First-principles data

| Crystal | Space group | Case | Functional | Electronic permittivity, as AMSET was given it |
|---|---|---|---|---|
| wurtzite-derived Mg2SbN3 | - | - | perturbation theory (r2SCAN) | 5.0 |
| CdMg2O3 | P-3m1, trigonal | - | perturbation theory (r2SCAN) | 3.8 |
| AlGa12InN14 | P3, trigonal | - | perturbation theory (r2SCAN) | 5.5 |
| IrRhTiHfLi2GeSi | R3m, rhombohedral | temperature: 900, bands: hse06, carriers: holes, doping: 19 | perturbation theory (r2SCAN) | 16.5 |